Simulation summary

BCuHg$_{2}$S$_{4}$ (space group I$\bar{4}$)
functional: r²SCANh
total magnetic moment: 0.00 μB per formula unit

Ni$_{2}$O$_{8}$Rh$_{3}$ (space group C2/m)
functional: r²SCAN+U
total magnetic moment: 0.00 μB per formula unit

Ag$_{2}$CrO$_{18}$Ta$_{6}$ (space group C2/m)
functional: PBE+U
remark: another spin order may be lower
total magnetic moment: 2.00 μB per formula unit

Bi$_{3}$Yb$_{4}$ (space group I$\bar{4}$3d)
functional: r²SCAN+rVV10
remark: the magnetic order is undecided
total magnetic moment: 0.88 μB per formula unit

AuO$_{6}$SbW (space group C222$_{1}$)
functional: r²SCAN+U
total magnetic moment: 0.00 μB per formula unit

CoFe$_{3}$Lu$_{2}$ (space group R$\bar{3}$m)
functional: r²SCAN
total magnetic moment: 6.98 μB per formula unit

Cs$_{24}$P$_{2}$Sn$_{7}$Te$_{23}$ (space group P1)
functional: HSEsol
total magnetic moment: 0.00 μB per formula unit

K2AgTaSe4 (space group Fddd)
functional: r²SCAN
total magnetic moment: 0.00 μB per formula unit

As$_{2}$Ba$_{2}$O$_{2}$Zn$_{3}$ (space group I4/mmm)
functional: r²SCAN+rVV10
total magnetic moment: 0.00 μB per formula unit

SSeTi$_{2}$ (space group P$\bar{6}$m2)
functional: r²SCAN
total magnetic moment: 0.00 μB per formula unit

In$_{6}$MgNa$_{8}$S$_{16}$Ti (space group P2/m)
functional: HSE
total magnetic moment: 0.00 μB per formula unit

D019 Fe3Sn (space group P63/mmc)
functional: r²SCAN+SOC
total magnetic moment: 7.98 μB per formula unit

Al$_{2}$B$_{2}$Fe$_{2}$Ni (space group Cmmm)
functional: r²SCAN
remark: another spin order may be lower
total magnetic moment: 3.07 μB per formula unit

Eu$_{2}$O$_{2}$S (space group P$\bar{3}$m1)
functional: GGA-PBEsol
total magnetic moment: 12.0 μB per formula unit

Co$_{4}$NaS$_{4}$ (space group I4/m)
functional: r²SCAN
total magnetic moment: 0.00 μB per formula unit

Pt2SBr2 (space group I-4m2)
functional: HSE06+D3
total magnetic moment: 0.88 μB per formula unit

Mo$_{2}$NbO$_{6}$Ti (space group R3)
functional: r²SCAN
remark: doubtful; another spin order may be lower
total magnetic moment: 3.00 μB per formula unit

Fe$_{4}$GeMo$_{4}$Si$_{3}$ (space group Pmn2$_{1}$)
functional: GGA-PBEsol
total magnetic moment: 0.00 μB per formula unit

thulium trihydride (TmH$_{3}$) (space group P6$_{3}$/mmc)
functional: PBEsol+SOC
remark: another spin order may be lower
total magnetic moment: 1.51 μB per formula unit

NpPu$_{2}$Te$_{6}$Tl$_{3}$ (space group C2/m)
functional: r²SCAN+rVV10
total magnetic moment: 0.00 μB per formula unit

F$_{2}$LiNbO$_{2}$ (space group Pc)
functional: r²SCANh
total magnetic moment: 0.00 μB per formula unit

Ag$_{4}$Cu$_{3}$ (space group I4/mmm)
functional: r²SCAN+rVV10
total magnetic moment: 0.00 μB per formula unit

Co$_{9}$Cu$_{2}$O$_{11}$ (space group P$\bar{1}$)
functional: r²SCAN
total magnetic moment: 0.00 μB per formula unit

Na2SrInF8 (space group Pmmm)
functional: r²SCAN
total magnetic moment: 1.00 μB per formula unit